First-principles data

At the SCAN level, hexagonal V₃Mn₃Sn₂ (P-6m2, No. 187) (remark: doubtful; another spin order may be lower) shows a net moment of 4.47 μB/formula unit. At the r²SCAN level, tetragonal Pd₉NiSb₂ (P4/mmm, No. 123) (remark: another spin order may be lower) shows a net moment of 1.70 μB/formula unit. According to r²SCAN, Na6(C2)(CN2)2 (Fmmm) has a total magnetic moment of 0.00 μB per formula unit. At the PBE level, hexagonal GdGa₂ (P6₃/mmc, No. 194) shows a total spin moment per formula unit of 0.00 μB. At the rev-vdW-DF2 level, VFe2C (Pna21) (remark: another spin order may be lower) shows a total magnetic moment per formula unit of 2.33 μB. According to r²SCAN, tetragonal ScTa₂Al₄ (I4/mmm, No. 139) has a total spin moment per formula unit of 0.00 μB. According to HSE06, CaGa2Se4 (Fddd) has a magnetic moment per formula unit of 0.00 μB. At the SCAN+rVV10 level, orthorhombic CaEuFe₄Si₄ (Cmmm, No. 65) (remark: another spin order may be lower) shows a net moment of 10.18 μB/formula unit. At the r²SCAN+rVV10 level, Yb-211 (BaYb₂CuO₅) (remark: in its own antiferromagnetic order) shows a net magnetic moment of 0.00 μB/formula unit. According to r²SCAN+D4, zircon-type YCrO₄ has a total magnetic moment per formula unit of 1.00 Bohr magnetons. At the r²SCAN+U level, LiGdW2O8 (I-4) (remark: the magnetic order is undecided) shows a net magnetic moment of 7.00 μB per formula unit. According to r²SCAN+rVV10, orthorhombic BiBr (Cmcm, No. 63) has a total magnetic moment of 0.00 μB per formula unit. According to AM05, tetragonal Rb₃CrBr₆ (I4/mmm, No. 139) (remark: another spin order may be lower) has a magnetic moment of 3.0 μB per formula unit. According to r²SCAN, tetragonal BaNi₂Sb₄ (I4/mmm, No. 139) has a total spin moment per formula unit of 0.00 μB. According to r²SCAN, cubic Ir₃Ge₇ (Im-3m, No. 229) has a net magnetic moment of 0.00 μB per formula unit. According to HSEsol, trigonal NbV₂Au₉ (P-3m1, No. 164) (remark: another spin order may be lower) has a total magnetic moment of 9.60 μB per formula unit.